DFT results

Task: estimate the HSE06 hybrid DFT result for GeSiO4 [I41md].
Answer: V/N 8.5 Å³ per atom

Q: What does r2SCAN meta-GGA give for As1 La1 Rh2 Sn1 [P4/nmm, tetragonal]?
A: The V/N is 20.4 Å³ per atom.

Task: estimate the r2SCAN meta-GGA result for Ba3 In1 Sr1 [Pmma, orthorhombic].
Answer: V/N 53.2 Å³ per atom

Q: What does r2SCAN meta-GGA give for Ga2 Ir1 Pt1 [P4/mmm, tetragonal]?
A: The V/N is 14.3 Å³ per atom.

Q: What does r2SCAN meta-GGA give for SrPd [Pm-3m]?
A: The V/N is 25.4 Å³ per atom.

Task: estimate the r²SCAN+rVV10 result for Cs2PaI2Cl4 [I4/mmm].
Answer: V/N 37.9 Å³ per atom

Q: What does MACE-MPA-0 (machine-learned potential) give for La1 Rh2 Y1 [Pm, monoclinic]?
A: The V/N is 22.8 Å³ per atom.

Q: What does r2SCAN meta-GGA give for Au1 Ni2 Sn1 [Pmmn, orthorhombic]?
A: The V/N is 14.4 Å³ per atom.

Q: What does r2SCAN meta-GGA give for Gd1 N4 Nb1 Si1 [Cc, monoclinic]?
A: The V/N is 14.7 Å³ per atom.

Task: estimate the HISS result for Cu2 Ga2 S1 Se3 [C2, monoclinic].
Answer: V/N 21.0 Å³ per atom

Task: estimate the r2SCAN meta-GGA result for B6 Ce1 Fe1 Mn1 [C2/m, monoclinic].
Answer: V/N 9.2 Å³ per atom

Q: What does AM05 give for HfSiGe2O8 [C2/m]?
A: The V/N is 9.8 Å³ per atom.

Task: estimate the r2SCAN meta-GGA result for Eu1 O48 V16 Zn7 [C2/m, monoclinic].
Answer: V/N 11.3 Å³ per atom

Q: What does r2SCAN meta-GGA give for Ir1 Ni9 Pt2 [P4/mmm, tetragonal]?
A: The V/N is 11.8 Å³ per atom.

Task: estimate the HSE06 hybrid DFT result for Cu3 Li1 [Pm-3m, cubic].
Answer: V/N 12.1 Å³ per atom

Task: estimate the HSE06 hybrid DFT result for Rb2CaCl2Br2 [I4/mmm].
Answer: V/N 36.1 Å³ per atom

Task: estimate the r²SCAN+rVV10 result for K4PtAs2 [R-3m].
Answer: V/N 34.9 Å³ per atom

Task: estimate the rVV10 result for Pt5 S3 Se5 Te2 [P3m1, trigonal].
Answer: V/N 22.0 Å³ per atom

Task: estimate the PET-MAD-S 1.6 (machine-learned potential) result for Al2 Cu2 Mo1 V1 [P4mm, tetragonal].
Answer: V/N 13.6 Å³ per atom

Q: What does PET-MAD-S 1.6 (machine-learned potential) give for RaPtBr2Cl4 [C2]?
A: The V/N is 29.2 Å³ per atom.

Q: What does MS-B86bl give for Ga1 Li1 Pt1 Ti1 [F-43m, cubic]?
A: The V/N is 14.2 Å³ per atom.

Task: estimate the r2SCAN meta-GGA result for B4 Cr3 Si1 [Pmmm, orthorhombic].
Answer: V/N 8.3 Å³ per atom

Task: estimate the r²SCAN+U result for Br8 Ca2 Pu1 Tl1 [P2/m, monoclinic].
Answer: V/N 35.8 Å³ per atom

Task: estimate the r2SCAN meta-GGA result for Rh9 Sn2 Ta1 [P4/mmm, tetragonal].
Answer: V/N 14.9 Å³ per atom